First-principles data

crystal; symmetry; method; result
Li3Ag2; P4/mmm, #123; SCAN; "unit cell volume (10 atoms) 159.3 Å³; volume per atom 15.93 Å³"
YW2Si2; I4/mmm, #139; r2SCAN; "unit cell volume 175.2 Å³; number of atoms in the cell 10"
BaNd2CoO5; Immm; r2SCAN; "unit cell volume (Z = 2) 264.9 Å³; volume per atom 14.71 Å³"
CaZr(BO3)2; R-3c, #167; r²SCAN+rVV10; "unit cell volume (hexagonal axes) 680.4 Å³; number of atoms in the cell 60"